Calculated properties

a learned potential, harmonic, on a structure that the potential relaxed and DFT didn't gives Br6 Ge1 Rb2 (space group Fm-3m) a ratio of the lowest phonon gap's upper edge to its lower (1 if there is no gap) by a learned potential of 1.29, a zero-point energy by a learned potential of 19.6 meV per atom and a vibrational entropy at 298 K by a learned potential of 423.0 J/(mol K). a learned potential, harmonic, on a structure that the potential relaxed and DFT didn't gives BiRhO3 (space group Pnma) a ratio of the lowest phonon gap's upper edge to its lower (1 if there is no gap) by a learned potential of 1, a zero-point energy by a learned potential of 59.2 meV per atom and a vibrational entropy at 298 K by a learned potential of 112.5 J/(mol K). a learned potential, harmonic, on a structure that the potential relaxed and DFT didn't predicts that K1 Na1 O4 S1 (space group Cmcm) has a ratio of the lowest phonon gap's upper edge to its lower (1 if there is no gap) by a learned potential of 1.51, a zero-point energy by a learned potential of 79.8 meV per atom and a vibrational entropy at 298 K by a learned potential of 158.9 J/(mol K). PET-MAD, harmonic (on a structure that the potential relaxed and DFT didn't) predicts that Hg2 Na1 O4 Sc1 (space group C2/m) has a ratio of the lowest phonon gap's upper edge to its lower (1 if there is no gap) by a learned potential of 1.27, a zero-point energy by a learned potential of 53.2 meV per atom, a vibrational entropy at 298 K by a learned potential of 209.6 J/(mol K) and a harmonic heat capacity at 298 K by a learned potential of 164.8 J/(mol K). PET-OMat, harmonic, on a structure that the potential relaxed and DFT didn't gives LaHg3 (space group P63/mmc) a ratio of the lowest phonon gap's upper edge to its lower (1 if there is no gap) by a learned potential of 1, a zero-point energy by a learned potential of 10.8 meV per atom and a vibrational entropy at 298 K by a learned potential of 237.6 J/(mol K). a learned potential, harmonic, on a structure that the potential relaxed and DFT didn't gives Au3 Li2 Mg1 (space group P4/mmm) (element: Au) a ratio of the lowest phonon gap's upper edge to its lower (1 if there is no gap) by a learned potential of 2.04, a zero-point energy by a learned potential of 36.6 meV per atom, a vibrational entropy at 298 K by a learned potential of 217.2 J/(mol K), a mean frequency of Au's vibrations by a learned potential of 67 cm⁻¹ and a root-mean-square displacement of Au along one axis at 298 K by a learned potential of 0.118 Å. a learned potential, harmonic, on a structure that the potential relaxed and DFT didn't predicts that Ca4Si9O19F6 (space group P2) has a ratio of the lowest phonon gap's upper edge to its lower (1 if there is no gap) by a learned potential of 1.11, a zero-point energy by a learned potential of 90.5 meV per atom and a vibrational entropy at 298 K by a learned potential of 612 J/(mol K). PET-MAD, harmonic (on a structure that the potential relaxed and DFT didn't) gives Na2BiCuBr6 (space group R3) a ratio of the lowest phonon gap's upper edge to its lower (1 if there is no gap) by a learned potential of 1.22, a zero-point energy by a learned potential of 18.8 meV per atom, a vibrational entropy at 298 K by a learned potential of 476 J/(mol K) and a harmonic heat capacity at 298 K by a learned potential of 243 J/(mol K). a learned potential, harmonic, on a structure that the potential relaxed and DFT didn't predicts that As1 Li1 Yb1 (space group P-62m) has a ratio of the lowest phonon gap's upper edge to its lower (1 if there is no gap) by a learned potential of 1.54, a zero-point energy by a learned potential of 33.9 meV per atom and a vibrational entropy at 298 K by a learned potential of 101.7 J/(mol K). a learned potential, harmonic, on a structure that the potential relaxed and DFT didn't predicts that LaYIrI (space group P-3m1) has a ratio of the lowest phonon gap's upper edge to its lower (1 if there is no gap) by a learned potential of 1, a zero-point energy by a learned potential of 18.6 meV per atom and a vibrational entropy at 298 K by a learned potential of 182.8 J/(mol K). a learned potential, harmonic, on a structure that the potential relaxed and DFT didn't gives TiMoH3 (space group P4/nmm) (element: H) a ratio of the lowest phonon gap's upper edge to its lower (1 if there is no gap) by a learned potential of 3.58, a zero-point energy by a learned potential of 158.0 meV per atom, a vibrational entropy at 298 K by a learned potential of 58.0 J/(mol K), a mean frequency of H's vibrations by a learned potential of 1277 cm⁻¹ and a root-mean-square displacement of H along one axis at 298 K by a learned potential of 0.126 Å. a learned potential, harmonic, on a structure that the potential relaxed and DFT didn't gives rubidium tetrafluoroaurate (RbAuF4) (space group C2/m) a ratio of the lowest phonon gap's upper edge to its lower (1 if there is no gap) by a learned potential of 1.31, a zero-point energy by a learned potential of 45.4 meV per atom and a vibrational entropy at 298 K by a learned potential of 198.6 J/(mol K). a learned potential, harmonic, on a structure that the potential relaxed and DFT didn't gives Ga3 Gd6 Pd1 (space group Immm) a ratio of the lowest phonon gap's upper edge to its lower (1 if there is no gap) by a learned potential of 1.1, a zero-point energy by a learned potential of 18.1 meV per atom and a vibrational entropy at 298 K by a learned potential of 461 J/(mol K). a learned potential, harmonic, on a structure that the potential relaxed and DFT didn't predicts that Au1 Cs3 I6 Li2 (space group Cmc2_1) has a ratio of the lowest phonon gap's upper edge to its lower (1 if there is no gap) by a learned potential of 1.72, a zero-point energy by a learned potential of 18.2 meV per atom and a vibrational entropy at 298 K by a learned potential of 648 J/(mol K). a learned potential, harmonic, on a structure that the potential relaxed and DFT didn't predicts that Be1 Ge2 N4 Zn1 (space group Pc) (element: Ge) has a ratio of the lowest phonon gap's upper edge to its lower (1 if there is no gap) by a learned potential of 1.35, a zero-point energy by a learned potential of 90.3 meV per atom, a vibrational entropy at 298 K by a learned potential of 105.6 J/(mol K), a mean frequency of Ge's vibrations by a learned potential of 293 cm⁻¹ and a root-mean-square displacement of Ge along one axis at 298 K by a learned potential of 0.051 Å. PET-OMat, harmonic (on a structure that the potential relaxed and DFT didn't) gives Co5 I12 Na2 (space group P2/m) a ratio of the lowest phonon gap's upper edge to its lower (1 if there is no gap) by a learned potential of 1, a zero-point energy by a learned potential of 15.7 meV per atom, a vibrational entropy at 298 K by a learned potential of 967 J/(mol K) and a harmonic heat capacity at 298 K by a learned potential of 466 J/(mol K). a learned potential, harmonic, on a structure that the potential relaxed and DFT didn't predicts that ordered K0.5Na0.5AlSi3O8 (space group Cm) has a ratio of the lowest phonon gap's upper edge to its lower (1 if there is no gap) by a learned potential of 1.2, a zero-point energy by a learned potential of 96.2 meV per atom and a vibrational entropy at 298 K by a learned potential of 211 J/(mol K). a learned potential, harmonic, on a structure that the potential relaxed and DFT didn't predicts that Ba1 Ge2 K2 O12 Te2 (space group P-3) has a ratio of the lowest phonon gap's upper edge to its lower (1 if there is no gap) by a learned potential of 1.1, a zero-point energy by a learned potential of 72.0 meV per atom and a vibrational entropy at 298 K by a learned potential of 357 J/(mol K). PET-MAD, harmonic, on a structure that the potential relaxed and DFT didn't predicts that B1 N1 Th1 (space group Cmcm) (element: B) has a ratio of the lowest phonon gap's upper edge to its lower (1 if there is no gap) by a learned potential of 1.75, a zero-point energy by a learned potential of 71.7 meV per atom, a vibrational entropy at 298 K by a learned potential of 59.7 J/(mol K), a mean frequency of B's vibrations by a learned potential of 573 cm⁻¹, a mean force constant of B by a learned potential of 236 N/m and a root-mean-square displacement of B along one axis at 0 K by a learned potential of 0.0558 Å. a learned potential, harmonic, on a structure that the potential relaxed and DFT didn't predicts that As2 Ru4 Sn1 Ta3 (space group P3m1) (element: Sn) has a ratio of the lowest phonon gap's upper edge to its lower (1 if there is no gap) by a learned potential of 1.03, a zero-point energy by a learned potential of 30.0 meV per atom, a vibrational entropy at 298 K by a learned potential of 336 J/(mol K), a mean frequency of Sn's vibrations by a learned potential of 174 cm⁻¹ and a root-mean-square displacement of Sn along one axis at 298 K by a learned potential of 0.066 Å. a learned potential, harmonic, on a structure that the potential relaxed and DFT didn't gives ordered Na0.5Li0.5AlSe2 (space group I-4) a ratio of the lowest phonon gap's upper edge to its lower (1 if there is no gap) by a learned potential of 1.12, a zero-point energy by a learned potential of 38.4 meV per atom and a vibrational entropy at 298 K by a learned potential of 127.6 J/(mol K). a learned potential, harmonic, on a structure that the potential relaxed and DFT didn't predicts that cubic pyrochlore yttrium pyrogermanate (Y2Ge2O7) has a ratio of the lowest phonon gap's upper edge to its lower (1 if there is no gap) by a learned potential of 1, a zero-point energy by a learned potential of 74.6 meV per atom and a vibrational entropy at 298 K by a learned potential of 176 J/(mol K). PET-OMat, harmonic (on a structure that the potential relaxed and DFT didn't) predicts that Br5 Mn1 Rb2 (space group P4/mmm) has a ratio of the lowest phonon gap's upper edge to its lower (1 if there is no gap) by a learned potential of 1.23, a zero-point energy by a learned potential of 15.6 meV per atom, a vibrational entropy at 298 K by a learned potential of 430.4 J/(mol K) and a harmonic heat capacity at 298 K by a learned potential of 195.2 J/(mol K). PET-MAD, harmonic, on a structure that the potential relaxed and DFT didn't gives Ag5 Cd1 Se4 Tl1 (space group Cm) (element: Tl) a ratio of the lowest phonon gap's upper edge to its lower (1 if there is no gap) by a learned potential of 1.12, a zero-point energy by a learned potential of 16.5 meV per atom, a vibrational entropy at 298 K by a learned potential of 563 J/(mol K), a mean frequency of Tl's vibrations by a learned potential of 32 cm⁻¹, a mean force constant of Tl by a learned potential of 14 N/m and a root-mean-square displacement of Tl along one axis at 0 K by a learned potential of 0.053 Å.